{"formula": "AgCaGaMgSe4", "sg": "I-4", "xc": "PET-OMat-S (machine-learned potential)", "conventional cell volume [Å³]": 454.5, "number of atoms in the cell": 16}
{"formula": "GaO5SrTc", "sg": "C2/c", "xc": "DFT (r2SCAN)", "conventional cell volume [Å³]": 420.8, "number of formula units Z": 4, "volume per atom [Å³]": 13.15}
{"formula": "AsO4Ta", "sg": "Pnna", "xc": "DFT (r2SCAN)", "conventional cell volume [Å³]": 319.6, "number of atoms in the cell": 24}
{"formula": "O8Si3Ti", "sg": "C2", "xc": "DFT (PBEsol)", "conventional cell volume [Å³]": 413.8, "number of formula units Z": 2}
{"formula": "NbRhPtAg", "sg": "I-4m2", "xc": "SevenNet-0 (machine-learned potential)", "conventional cell volume (8 atoms) [Å³]": 128.8, "volume per atom [Å³]": 16.10}
{"formula": "AgInTe4Zn2", "sg": "I-4", "xc": "r2SCAN+rVV10", "conventional cell volume [Å³]": 489.9, "number of atoms in the cell": 16}
{"formula": "tetragonal O3SrTi", "xc": "rev-vdW-DF2", "conventional cell volume [Å³]": 239.2, "number of formula units Z": 4, "volume per atom [Å³]": 11.96}
{"formula": "GaMn2Ru", "sg": "P4/mmm", "xc": "MS-B86bl", "remark": "not the ground state", "conventional cell volume (4 atoms) [Å³]": 52.10, "volume per atom [Å³]": 13.03}
{"formula": "Nb2Zn", "sg": "I4/mmm", "xc": "DFT (r2SCAN)", "conventional cell volume (6 atoms) [Å³]": 100.3, "volume per atom [Å³]": 16.71}
{"formula": "AlBaO4Pr", "sg": "Fmm2", "xc": "DFT (r2SCAN)", "remark": "doubtful: the cell isn't fully relaxed", "conventional cell volume (Z = 4) [Å³]": 372.1}
{"formula": "InGaO2", "sg": "R-3m", "xc": "hybrid DFT (HSE06)", "conventional cell volume (hexagonal axes, 12 atoms) [Å³]": 151.3}
{"formula": "BaO9Sn3Sr2", "sg": "P-3m1", "xc": "DFT (PBE)", "conventional cell volume [Å³]": 212.0, "number of atoms in the cell": 15}